Simulation summary

FeNiIr<sub>2</sub> intermetallic in I-4m2 by r²SCAN => shear modulus 121 GPa, elastic modulus (E) 317 GPa, Poisson's ratio 0.31, density 16.1 g/cc, bulk modulus 271 GPa, universal elastic anisotropy index 0.60
nickel manganese selenide Ni<sub>5</sub>MnSe<sub>8</sub> in F-43m by r²SCAN => shear modulus 27.1 GPa, elastic modulus (E) 72.9 GPa, Poisson's ratio 0.34, density 6.28 g/cc, bulk modulus 77.6 GPa, universal elastic anisotropy index 0.17
Ca<sub>6</sub>Cu<sub>2</sub>Sn<sub>7</sub> intermetallic in C2/m by r²SCAN => shear modulus 30.5 GPa, elastic modulus (E) 75.6 GPa, Poisson's ratio 0.24, density 4.98 g/cc, bulk modulus 48.4 GPa, universal elastic anisotropy index 0.20
lanthanum zinc nickel oxide La<sub>2</sub>ZnNiO<sub>6</sub> in R-3 by r2SCAN+U => shear modulus 62 GPa, elastic modulus (E) 166 GPa
La<sub>3</sub>Rh<sub>7</sub>Pd<sub>2</sub> intermetallic in R-3m by r²SCAN => shear modulus 46.9 GPa, elastic modulus (E) 128 GPa, Poisson's ratio 0.36, density 10.2 g/cc, bulk modulus 154 GPa, universal elastic anisotropy index 0.80
barium indium antimonide BaIn<sub>2</sub>Sb<sub>2</sub> in P6<sub>3</sub>/mmc by r2SCAN+rVV10 => shear modulus 23.1 GPa, elastic modulus (E) 58.2 GPa, Poisson's ratio 0.26, density 5.74 g/cc, bulk modulus 40.2 GPa, universal elastic anisotropy index 0.01
Bi<sub>2</sub>YbO<sub>4</sub>Cl in P4/mmm by r²SCAN => shear modulus 42.6 GPa, elastic modulus (E) 108 GPa, Poisson's ratio 0.27, density 8.71 g/cc, bulk modulus 70.7 GPa, universal elastic anisotropy index 1.8
Sr<sub>6</sub>ZnIn intermetallic in I4/mmm by r²SCAN => shear modulus 12.3 GPa, elastic modulus (E) 30.0 GPa, Poisson's ratio 0.22, density 3.36 g/cc, bulk modulus 17.6 GPa, universal elastic anisotropy index 0.25
Ba<sub>4</sub>CaZn intermetallic in P4/mmm by r²SCAN => shear modulus 7.3 GPa, elastic modulus (E) 18.4 GPa, Poisson's ratio 0.26, density 3.56 g/cc, bulk modulus 12.5 GPa, universal elastic anisotropy index 0.98
ZrBa<sub>2</sub>Se<sub>2</sub>S<sub>2</sub> in I4/mmm by r2SCAN+rVV10 => shear modulus 30.4 GPa, elastic modulus (E) 77.8 GPa, Poisson's ratio 0.28, density 4.82 g/cc, bulk modulus 58.3 GPa, universal elastic anisotropy index 0.74
magnesium cobalt iron oxide Mg<sub>3</sub>CoFe<sub>8</sub>O<sub>16</sub> in I-42d by r2SCAN+U => shear modulus 74 GPa, elastic modulus (E) 195 GPa
magnesium nickel aluminum silicide Mg<sub>3</sub>NiAl<sub>3</sub>Si<sub>2</sub> in P-62m by r²SCAN => shear modulus 53.8 GPa, elastic modulus (E) 134 GPa, Poisson's ratio 0.25, density 3.02 g/cc, bulk modulus 87.9 GPa, universal elastic anisotropy index 0.08
yttrium magnesium antimonide Y<sub>2</sub>MgSb<sub>4</sub> in P-4m2 by r2SCAN+rVV10 => shear modulus 32.5 GPa, elastic modulus (E) 82.7 GPa, Poisson's ratio 0.27, density 5.84 g/cc, bulk modulus 57.8 GPa, universal elastic anisotropy index 0.59
La<sub>5</sub>Ir<sub>3</sub> intermetallic in P4/ncc by r²SCAN => shear modulus 13.7 GPa, elastic modulus (E) 38.4 GPa, Poisson's ratio 0.40, density 9.72 g/cc, bulk modulus 61.9 GPa
Sr<sub>2</sub>BaGe<sub>3</sub>O<sub>9</sub> in P-1 by r²SCAN => shear modulus 35.0 GPa, elastic modulus (E) 89.7 GPa, Poisson's ratio 0.28, density 4.82 g/cc, bulk modulus 68.3 GPa, universal elastic anisotropy index 0.50
V2Co3Ga in Cmmm by r²SCAN => shear modulus 109 GPa, elastic modulus (E) 275 GPa, Poisson's ratio 0.27, density 8.04 g/cc, bulk modulus 195 GPa, universal elastic anisotropy index 0.40